Computed values

1. CHf5Si3 (#193): r²SCAN+rVV10 conventional cell volume (Z = 2) 294.7 Å³
2. CaF6HgPb (#156): DFT (r2SCAN) volume of the conventional unit cell (9 atoms) 134.6 Å³
3. GeK3Se3 (#12): DFT (PBEsol) cell volume V 863.3 Å³, number of atoms in the cell 28
4. MoNb2Zn6 (#164): DFT (r2SCAN) unit-cell volume (Z = 2) 258.5 Å³, volume per atom 14.36 Å³